DFT results

formula; symmetry; theory; states at the Fermi level [per eV per atom]
Ba1 Ga4 In2; Immm, No. 71; DFT (r2SCAN); 0.37
Zr2PtAl3; P63/mmc; DFT (r2SCAN); 0.56
C1 La3 S2; C2/c, No. 15; DFT (r2SCAN); 0.32
La2GeSi3; Fmmm; DFT (r2SCAN); 0.66
Al1 Ti1 Zr1; P63/mmc, No. 194; DFT (r2SCAN); 0.93
BaPt3In2; P6/mmm; DFT (r2SCAN); 0.28
Ag3 Au2 Mg1; Cmmm, No. 65; DFT (r2SCAN); 0.26
Hf1 Mg14 Sn1; Amm2, No. 38; DFT (r2SCAN); 0.43
Bi1 Mg2 Pt1; P4/mmm, No. 123; DFT (r2SCAN); 0.37
Tm-123 (Ba2TmCu3O7); -; DFT (r2SCAN); 0.19
Ir5 Mo1 V4; P4/mmm, No. 123; DFT (r2SCAN); 0.76
Ba2 Si2 Zn1; C2/m, No. 12; DFT (r2SCAN); 0.53